Simulation summary

| Formula | Space group | Theory | Result |
|---|---|---|---|
| NbW$_{2}$Pt$_{3}$ | P4/mmm, #123 | PET-OMat-S (machine-learned potential) | cell volume V 95.34 Å³; number of atoms in the cell 6; volume per atom 15.89 Å³ |
| rock-salt CuBr | - | r2SCAN+rVV10 | volume of the unit cell (Z = 4) 150.2 Å³; volume per atom 18.77 Å³ |
| Pd$_{4}$Pt$_{7}$Cu | P$\bar{3}$m1, #164 | r2SCAN | cell volume V (12 atoms) 178.4 Å³ |
| VRu$_{3}$Ge$_{2}$ | P$\bar{3}$m1, #164 | r2SCAN | unit-cell volume (Z = 1) 81.06 Å³ |